r2SCAN+rVV10 with HSE06 band edges run on Bi4SiSe7 (P-3m1), Bi vacancy, site 2d at 1/3 2/3 0.15 (remark: further charges may be stable; By its imaginary polar vibration the perfect crystal would distort at 0 K, and these numbers are for the undistorted form) finished: number of unpaired spins in charge state +1 = 0.00, number of unpaired spins in charge state 0 = 1, number of unpaired spins in charge state -1 = 0.00
r2SCAN with HSE06 band edges run on Mg₂Ge₃O₈ (C2/m), interstitial Ge (Geᵢ) finished: number of unpaired spins in charge state +4 = 0.00, number of unpaired spins in charge state +2 = 0.00, number of unpaired spins in charge state +1 = 1, number of unpaired spins in charge state 0 = 0.00, number of unpaired spins in charge state -1 = 1, number of unpaired spins in charge state -2 = 0.00
r2SCAN with HSE06 band edges run on Zn₂Si₂As₃P (C2), Si on the Zn site (Si_Zn) finished: number of unpaired spins in charge state +2 = 0.00, number of unpaired spins in charge state +1 = 1, number of unpaired spins in charge state 0 = 0.00
r2SCAN+rVV10 with HSE06 band edges run on KNaTe (Pnma), Sb substitutional on Te (Sb_Te) finished: number of unpaired spins in charge state +1 = 2, number of unpaired spins in charge state 0 = 1, number of unpaired spins in charge state -1 = 0.00
r2SCAN+rVV10 with HSE06 band edges run on Cs₂Ac₂ZrSe₆ (C2/m), Nb substitutional on Zr (Nb_Zr) finished: number of unpaired spins in charge state +1 = 0.00, number of unpaired spins in charge state 0 = 1, number of unpaired spins in charge state -1 = 2, number of unpaired spins in charge state -2 = 3
r2SCAN with HSE06 band edges run on Sr5CaAl2O8F2 (Fmm2), Al vacancy finished: number of unpaired spins in charge state +3 = 2, number of unpaired spins in charge state +2 = 1, number of unpaired spins in charge state +1 = 0.00, number of unpaired spins in charge state 0 = 1, number of unpaired spins in charge state -1 = 0.00, number of unpaired spins in charge state -2 = 1
r2SCAN with HSE06 band edges run on SrCuSbOSe2 (P21/m), V on Cu's site (remark: further charges may be stable) finished: number of unpaired spins in charge state +4 = 0.00, number of unpaired spins in charge state +3 = 1, number of unpaired spins in charge state +2 = 2, number of unpaired spins in charge state +1 = 3, number of unpaired spins in charge state -1 = 3, number of unpaired spins in charge state -2 = 4
r2SCAN+rVV10 with HSE06 band edges run on Bi₆TeO₁₂ (R3̄), Fe substitutional on Te (Fe_Te) (remark: further charges may be stable) finished: number of unpaired spins in charge state -5 = 5